Calculations on tetragonal MoWO6 [P4/nmm, tetragonal] with DFT-PBE yield a cell volume of 230.1 Å³ and a number of atoms in the cell of 16.

Calculations on cubic ZrSrO3 with DFT (LDA) yield a cell volume (Z = 1) of 68.10 Å³.

With DFT-r2SCAN, we obtain for orthorhombic ZrInNiSe3 [Cmcm, orthorhombic] a cell volume (24 atoms) of 544.6 Å³.

With DFT-r2SCAN, we obtain for tetragonal P2SeS4 [I-4, tetragonal] a cell volume (56 atoms) of 1410 Å³.

With DFT-PBEsol, we obtain for InAl3As4 [Amm2] a cell volume of 385.8 Å³ and a number of atoms in the cell of 16.

Calculations on Fe2CrMn [Fm-3m] with DFT-PBEsol yield a cell volume (16 atoms) of 173.0 Å³.

Calculations on monoclinic TiSi4C4Sn [Cm, monoclinic] with DFT-PBEsol yield a cell volume of 267.0 Å³ and a number of atoms in the cell of 20.

Calculations on LuRhIn [Pnma] with DFT-r2SCAN yield a cell volume of 243.1 Å³ and a number of atoms in the cell of 12.

With DFT-r2SCAN, we obtain for NbMn2Ga [Fm-3m] a cell volume of 239.5 Å³ and a number of formula units Z of 4.

With PBE+U, we obtain for monoclinic Zn8NiMgO10 [Cm, monoclinic] a cell volume of 494.0 Å³, a number of formula units Z of 2 and a volume per atom of 12.35 Å³.

With r2SCAN+rVV10, we obtain for trigonal W2SnSe4Te2 [P3m1, trigonal] a cell volume of 215.5 Å³ and a number of formula units Z of 1.

With DFT-r2SCAN, we obtain for rhombohedral NiBaF6 [R-3m, rhombohedral] a cell volume (hexagonal axes, Z = 3) of 323.3 Å³.

Calculations on rhombohedral CdPbSeTe [R3m, rhombohedral] with DFT-PBEsol yield a cell volume (hexagonal axes) of 330.8 Å³ and a number of atoms in the cell of 12.

Calculations on SnSi2O6 [C2] with PET-OMAD-S (machine-learned potential) yield a cell volume (Z = 2) of 255.1 Å³.

With r2SCAN+rVV10, we obtain for trigonal CrPdSe3 [P-31m, trigonal] a cell volume (Z = 2) of 199.2 Å³.

With DFT-r2SCAN, we obtain for trigonal AlIn2As3 [P-3m1, trigonal] a cell volume of 128.1 Å³, a number of atoms in the cell of 6 and a volume per atom of 21.36 Å³.